formula & symmetry & theory & result \\
\hline
Nb-Cd-Ga compound NbCdGa2 & P4/mmm & LDA & cell volume (4 atoms) 64.58 Å³ \\
In4SnSb2Se & I-42m & PBEsol & unit cell volume 538.3 Å³; number of formula units Z 2 \\